r2SCAN+rVV10 gives CH5MnO4P [Pnma] (remark: has imaginary modes) a lowest phonon frequency ω_min (imaginary shown as negative) of -41 cm^-1, a maximum phonon wavenumber of 3640 cm^-1 and a frequency of the uppermost LO branch as q → 0 of 3640 cm^-1.
DFT-r2SCAN gives intermetallic PdCu4Au2 [P-4m2, #115] a near-Fermi-level density of states (DOS, window half-width ≈ 0.4 eV) of 0.285 states/eV per atom.
DFT-r2SCAN predicts that intermetallic Sr2NiAu3Sn4 [P-4m2, #115] has a calculated density of 8.93 g/cc.
DFT-PBEsol predicts that tellurium on the selenium site (Te(Se)) in Cu2CdSnS2Se2 [Fmm2, #42] (1 in 8) has a substitution energy of 0.55 eV.
r2SCAN+rVV10 predicts that zirconium disulfide [I4/m, #87] has an enthalpy of formation of -1.73 eV per atom. Measurements on ZrS2 (α, P-3m1) find a formation enthalpy of -577.39 kJ/mol (298 K).
r2SCAN+rVV10 gives lanthanum erbium telluride (LaErTe3) [Cmcm, #63] a Te 5p electron count per atom (filled states) of 4.5 and an occupied Te 5p band center relative to the valence band maximum of -2.43 eV.
DFT-r2SCAN predicts that intermetallic La6Rh3Pd(01-12) [R3, #146] has a surface energy per unit area of 0.77 J/m^2.
DFT-r2SCAN predicts that intermetallic Nd5Mg41 [I4/m, #87] has an electron population outside the atomic regions per formula unit of 2.91.
DFT-r2SCAN predicts that the (100) surface of PtO2 [Pa-3] has a surface energy per unit area of 1.85 J/m^2.
DFT-r2SCAN predicts that K2Cm2Ti3O10 [I4/mmm, #139] has a max. atomic-sphere spin moment ms of 6.56 μB.
r2SCAN+rVV10 predicts that cesium calcium bismuth chloride (CsCaBiCl6) [P312, #149] has an average partial charge on cesium by Bader partitioning of 0.90 e, an average partial charge on calcium by Bader partitioning of 1.60 e, an average partial charge on bismuth by Bader partitioning of 1.77 e and an average partial charge on chlorine by Bader partitioning of -0.71 e.
PET-OMAD-S (machine-learned potential) predicts that magnesium tantalum nitride (Mg2TaN3) [C2/m, #12] has an atomic volume of 10.3 Å^3/atom.
PET-OMat-S (machine-learned potential) gives Ga2BP3 [P3m1, #156] (remark: without LO-TO splitting) a highest Γ-point phonon frequency of 710 cm^-1.
DFT-r2SCAN gives intermetallic Ca3Au9Sn2 [Immm, #71] an imaginary dielectric function ε2 (interband only) at 0.5 eV of 96, an imaginary dielectric function ε2 (interband only) at 0.75 eV of 71, an imaginary dielectric function ε2 (interband only) at 1 eV of 47, an imaginary dielectric function ε2 (interband only) at 1.25 eV of 32, an imaginary dielectric function ε2 (interband only) at 1.5 eV of 25 and an imaginary dielectric function ε2 (interband only) at 2 eV of 14.
PET-MAD-S 1.6 (machine-learned potential) gives intermetallic Nb3W7 [C2/m, #12] (remark: without LO-TO splitting) a highest Γ-point phonon frequency of 230 cm^-1.
r2SCAN with HSE06 band edges gives an arsenic vacancy (V(As)) in CuPt-ordered GaAlAs2 [R3m, #160] (site 3a at 0 0 0.62) (remark: further charges may be stable) a PL FWHM (300 K, electron capture, initial charge +1) of 0.37 eV.